First-principles data

At the DFT (r2SCAN) level, Al<sub>6</sub>Re(110) surface (Cmcm, orthorhombic) (top layer Al, then 2 Al) shows a surface energy of 1.48 J m-2. According to r2SCAN+rVV10, Ba<sub>3</sub>CeS<sub>6</sub>Sc (R-3c, rhombohedral) has a net magnetic moment μ of 0.00 μ_B/atom. At the PET-OMat-S (machine-learned potential) level, CaCsFeH<sub>6</sub>Rb (P3m1, trigonal) shows a bulk modulus of 17 GPa. According to r2SCAN+U, Ca<sub>2</sub>NbO<sub>6</sub>V (P-1, triclinic) has a 4d orbital population per Nb atom (occupied states) of 2.6, a Nb 4d-band center vs. VBM (occupied states) of -5.58 eV, a 3d orbital population per V atom (occupied states) of 3.1, a V 3d-band center vs. VBM (occupied states) of -2.47 eV, a 2p orbital population per O atom (occupied states) of 5.1 and an O 2p-band center vs. VBM (occupied states) of -4.07 eV. According to DFT (r2SCAN), Mg2AlB6 (Pbam) (remark: metallic, and in good metals electrons carry most of the heat) has a bulk modulus divided by modulus of rigidity of 1.29, a longitudinal speed of sound of 11.1 km s⁻¹, a transverse wave speed c<sub>T</sub> of 6.85 km s⁻¹, an average elastic wave velocity v<sub>m</sub> of 7.56 km s⁻¹, a T<sub>Debye</sub> of 1069 K and a κ<sub>L</sub>,min of 3.1 W m-1 K-1. At the r2SCAN+rVV10 with HSE06 band edges level, the LaP(100)/GeS(100) heterointerface shows a valence band offset of LaP with respect to GeS of 0.117 eV and a conduction band offset of LaP with respect to GeS of -1.50 eV. According to r2SCAN+rVV10 shifted to the HSE06 gap, Mg<sub>2</sub>S<sub>6</sub>Tl<sub>2</sub>U (C2/m, monoclinic) has a principal refractive index at 589 nm (11° from a) of 2.77, a n<sub>b</sub>(589 nm) of 2.93 and a n (λ = 589 nm, E at 28° to c) of 2.95. According to r2SCAN with spin–orbit coupling, hole-type charge carriers in melilite-type Ba<sub>2</sub>Ge<sub>2</sub>O<sub>7</sub>Zn has a Seebeck coefficient S at room temperature and doping concentration 1e+18 cm⁻³ of 635 uV/K, a Seebeck coefficient S at room temperature and doping concentration 1e+19 cm⁻³ of 437 uV/K and a Seebeck coefficient S at room temperature and doping concentration 1e+20 cm⁻³ of 243 uV/K. At the r2SCAN with spin–orbit coupling level, chalcopyrite AlAs<sub>2</sub>In (I-42d, tetragonal) shows a r2SCAN-calculated gap including spin-orbit effects of 1.28 eV. According to hybrid DFT (HSE06), Rh2O3(II)-type Fe<sub>2</sub>O<sub>3</sub> (Pbcn, orthorhombic) has a computed min. direct gap of 3.16 eV. As measured, Fe2O3 (corundum, R-3c) has a smallest direct gap of 2.58 eV (photoelectrochemical spectral response). At the DFT (r2SCAN) level, Mg<sub>2</sub>O<sub>6</sub>SbV (R3, rhombohedral) shows a volume per atom of 10.5 Å^3/atom. According to r2SCAN+rVV10, Ga<sub>2</sub>GeTe<sub>4</sub> (P1, triclinic) has a volume per atom of 30.4 Å^3/atom. According to DFT (r2SCAN), Pt<sub>9</sub>RhV<sub>2</sub> (P4/mmm, tetragonal) has a N(E<sub>F</sub>) including spin-orbit coupling of 1.10 per eV per atom and an atomisation energy per atom including spin-orbit effects of 5.42 eV/atom. According to DFT (r2SCAN), a platinum-for-iridium substitution in IrO<sub>4</sub>Rb<sub>3</sub> (I4/mmm, tetragonal) (substitution level 1/4) has a largest local magnetic moment (spin contribution) of 0.973 μ_B. At the DFT (r2SCAN) level, AuRhSn<sub>4</sub> (P4/mmm, tetragonal) shows a small-sphere absorption in water over the 400–700 nm range of 14 μm²/μm³ and a small-sphere absorption in water over the 700–1350 nm range of 5.0 μm²/μm³. According to r2SCAN+rVV10, AgCuI2 (I-42d) (remark: with spin-orbit coupling) has an energy relative to the most stable decomposition products of 31 meV atom⁻¹. According to revPBE, Ba<sub>4</sub>O<sub>10</sub>Ru<sub>3</sub> (Cmce, orthorhombic) has an E<sub>f</sub> of -1.77 eV/atom. According to r2SCAN+rVV10, IrRuSe<sub>6</sub>Ta (Pmn2<sub>1</sub>, orthorhombic) has an E<sub>f</sub> of -0.64 eV/atom. According to DFT (r2SCAN), MgAg12Al3 (P4/mmm) has an average Bader volume per Mg atom of 6.2 Å³, an average Bader volume per Ag atom of 19.0 Å³ and an average Bader volume per Al atom of 12.1 Å³. According to SOGGA, AsNbSi<sub>3</sub>Ta (Cm, monoclinic) (at the lattice parameters of TaNbAsP<sub>3</sub>) has a computed E<sub>gap</sub> of 0.00 eV. According to DFT (r2SCAN), 119Sn Mössbauer spectroscopy of La<sub>4</sub>Mg<sub>5</sub>Sn<sub>6</sub> (Cmc2<sub>1</sub>, orthorhombic) has a ⟨δ⟩ relative to CaSnO<sub>3</sub> or SnO<sub>2</sub> of 1.88 mm/s. According to r2SCAN+SOC, CGe<sub>3</sub> (Imm2, orthorhombic) has a volume per atom of 17.2 Å^3/atom. According to DFT (r2SCAN), GaLaSi (Pmma, orthorhombic) has a wavelength of the reflectance dip of 480 nm and a reflectance at the dip of 43 %. According to r2SCAN+rVV10, amorphous Bi<sub>2</sub>O<sub>3</sub>-PbO (33.3 mol% Bi<sub>2</sub>O<sub>3</sub>, balance PbO) (remark: a learned potential made the glass; the cells have voids) has a dielectric constant (electronic part) of 5.13 and a static dielectric constant ε<sub>0</sub> of 23.0.